First-principles data

crystal, case, functional, metastable (−3/−4) CTL above the VBM [eV]
monoclinic HfO2, Ba_Hf-Ca_Hf associate, PBE0, 2.71